ordered Mg0.5Hg0.5SiP2 in No. 82, at a temperature of 300 K; r2SCAN meta-GGA; median heat-carrier MFP: 170 nm; median vg (heat carriers): 2.5 km/s; median lifetime of the phonons responsible for heat conduction: 82 ps
L10 MnGa in P4/mmm, at 300 K; r2SCAN meta-GGA; median heat-carrier MFP: 14 nm; median vg (heat carriers): 2.3 km/s; median lifetime of the phonons responsible for heat conduction: 5.4 ps
TbAsO4 in I41/amd, at 600 K; r2SCAN meta-GGA; median heat-carrier MFP: 21 nm; median vg (heat carriers): 3.1 km/s; median lifetime of the phonons responsible for heat conduction: 7.0 ps
ordered AgIn0.5Ga0.5O2 in No. 164, at a temperature of 600 K; r2SCAN meta-GGA; median heat-carrier MFP: 18 nm; median vg (heat carriers): 3.1 km/s; median lifetime of the phonons responsible for heat conduction: 5.2 ps